Q: What does r2SCAN give for LaY$_4$Pd$_5$ intermetallic (P4/mmm, #123)?
A: The nearest neighbours (Y–Pd) is 2.98 Å and the nearest neighbours (La–Pd) is 3.22 Å.

Q: What does r2SCAN give for Sc2STeSe (P2/m)?
A: The hole mass (harmonic mean over directions) is 0.382 m_e.

Task: estimate the band alignment in G0W0 (on r2SCAN's bands) result for the (101) surface of strontium zinc oxide (Pnma, #62).
Answer: surface ionisation energy by G0W0 5.80 eV

Q: What does r2SCAN give for CuInS2 (R3m)?
A: The lowest optical phonon at the zone centre (negative if imaginary) is 44.55 cm⁻¹.

Q: What does r2SCAN give for V2MoC3 (C2/m)?
A: The energy of formation is -0.31 eV/atom.

Task: estimate the r2SCAN result for MgHf$_2$CoIr$_2$Al$_2$ (P$\bar{4}$m2, #115).
Answer: electrons per atom (filled shells, Hf 5d) 3.3, band centre from the Fermi level (filled shells, Hf 5d) -2.81 eV, electrons per atom (filled shells, Co 3d) 7.8, band centre from the Fermi level (filled shells, Co 3d) -2.22 eV, electrons per atom (filled shells, Ir 5d) 8.0 and band centre from the Fermi level (filled shells, Ir 5d) -3.20 eV

Task: estimate the r2SCAN+U result for the yttrium manganese tungsten oxide YMnW$_2$O$_8$ (P1, #1).
Answer: electron mass (at 9° from [111]) 5.3 m_e, electron mass (at 18° from [11−1]) 7.4 m_e and electron mass (at 23° from [1−10]) 8.0 m_e

Q: What does r2SCAN give for the titanium gallium germanide Ti$_2$GaGe$_3$ (Amm2, #38)?
A: The elastic constant (C11) is 250 GPa, the elastic constant (C12) is 97.1 GPa, the elastic constant (C13) is 58.0 GPa, the elastic constant (C22) is 229 GPa, the elastic constant (C23) is 57.2 GPa and the elastic constant (C33) is 186 GPa.